formula & system & method & energy of occupied surface states above the valence band maximum [eV] & depth of empty surface states below the conduction band minimum [eV] & average surface stress (f$_{xx}$ + f$_{yy}$)/2 (positive in tension) [N/m] \\
\hline
mikasaite (Fe$_{2}$(SO$_{4}$)$_{3}$) & (10$\bar{1}$4)-oriented surface, O-terminated, with Fe$_{2}$O$_{3}$ beneath & r2SCAN+U & 0.16 & 0.24 & 0.4 \\